Simulation summary

hexagonal LaCeCu2Si2 in P-6m2 was studied in LDA, where its magnetic moment equals 0.45 μB per formula unit.
Within N12, monoclinic MnFe2Co2 in C2/m (remark: doubtful; another spin order may be lower) is found to have a total spin moment per formula unit of 4.65 μB.
Within r2SCAN, Zr2Nb in P-3m1 is found to have a net moment per formula unit of 0.00 μB.
trigonal Ce2GeBr2 in P-3m1 was studied in rev-vdW-DF2+SOC (remark: another spin order may be lower), where its net magnetic moment per formula unit equals 1.68 μB.
Within r2SCAN, Ta9Hg3N4 in P-31m is found to have a magnetic moment of 0.00 μB per formula unit.
Within r2SCAN, Sc2Ge2O7 in C2/c is found to have a net magnetic moment per formula unit of 0.00 μB.
Within r2SCAN+U, monoclinic Ba3Mn2TaO9 in C2/m is found to have a magnetic moment of 0.00 μB/formula unit.
monoclinic Li5Cu3Co2O10 in C2/m was studied in r2SCAN+U, where its total spin moment equals 0.00 μB/formula unit.